Task: estimate the r2SCANh result for MgCd2WO6 in R3.
Answer: conventional cell volume (hexagonal axes, Z = 3) 345.3 Å³

Task: estimate the r²SCAN result for WRu2Co in P4/mmm, #123.
Answer: conventional cell volume 52.80 Å³, number of atoms in the cell 4 and volume per atom 13.20 Å³

Task: estimate the PW91 result for Si3Ge5 in P-43m, #215.
Answer: conventional cell volume 182.4 Å³ and number of formula units Z 1

Task: estimate the HSE06 result for Ti2FePt9 in P4/mmm, #123 (remark: not the ground state).
Answer: conventional cell volume 178.1 Å³, number of atoms in the cell 12 and volume per atom 14.84 Å³

Q: What does r²SCAN give for Au5Pt in P4/mmm, #123?
A: The conventional cell volume (6 atoms) is 102.7 Å³.

Task: estimate the HSE06 result for CuZn2Al in I-4m2, #119.
Answer: conventional cell volume (Z = 2) 114.5 Å³

Q: What does r2SCAN+U give for PbMn(PO4)2 in C2/m, #12?
A: The conventional cell volume is 298.3 Å³ and the number of formula units Z is 2.

Task: estimate the r²SCAN result for NiPd3Au3Al in C2/c.
Answer: conventional cell volume 486.0 Å³ and number of atoms in the cell 32

Q: What does SevenNet-0 (machine-learned potential) give for rock-salt VN?
A: The conventional cell volume is 70.25 Å³, the number of formula units Z is 4 and the volume per atom is 8.781 Å³.

Task: estimate the PBEsol result for Ca2ScTaO6 in P4/mmm, #123.
Answer: conventional cell volume (10 atoms) 128.1 Å³ and volume per atom 12.81 Å³

Task: estimate the PBEsol result for LiCd2GaS4 in I-42m, #121.
Answer: conventional cell volume (16 atoms) 355.4 Å³

Q: What does r²SCAN give for ThNi2H2 in P6/mmm, #191?
A: The conventional cell volume (Z = 1) is 56.45 Å³.

Task: estimate the r2SCAN+U result for La3MoO6 in R-3.
Answer: conventional cell volume (hexagonal axes) 991.2 Å³ and number of atoms in the cell 60

Task: estimate the r²SCAN result for Sc2In2N in R-3m.
Answer: conventional cell volume (hexagonal axes) 284.9 Å³ and number of atoms in the cell 15

Task: estimate the r²SCAN result for YHf2N2 in R-3m.
Answer: conventional cell volume (hexagonal axes, Z = 3) 226.6 Å³

Q: What does PBEsol give for TiVCo2As2 in P-4m2, #115?
A: The conventional cell volume (6 atoms) is 83.32 Å³.

Task: estimate the PBE result for LaCo4Ni in P-6m2, #187.
Answer: conventional cell volume (6 atoms) 87.18 Å³

Q: What does r²SCAN give for Al2Ge2O7 in P-1?
A: The conventional cell volume is 200.2 Å³, the number of formula units Z is 2 and the volume per atom is 9.100 Å³.

Q: What does r2SCAN+U give for NaV2O4 in Ama2, #40?
A: The conventional cell volume (Z = 4) is 280.0 Å³ and the volume per atom is 10.00 Å³.

Q: What does r²SCAN give for GdOs2Si2 in I4/mmm?
A: The conventional cell volume (10 atoms) is 168.6 Å³.

Task: estimate the GFN1-xTB (tight binding) result for ordered InP0.4As0.6 in Cm, #8.
Answer: conventional cell volume 548.2 Å³, number of atoms in the cell 20 and volume per atom 27.41 Å³

Task: estimate the MACE-MPA-0 (machine-learned potential) result for NbW2Mo2 in Fmmm, #69.
Answer: conventional cell volume (20 atoms) 327.0 Å³

Q: What does PBEsol give for EuPd2Sn2 in P4/nmm, #129?
A: The conventional cell volume (10 atoms) is 220.0 Å³.

Task: estimate the HSE06 result for TiCrSi3C5 in P3m1, #156.
Answer: conventional cell volume (Z = 1) 110.5 Å³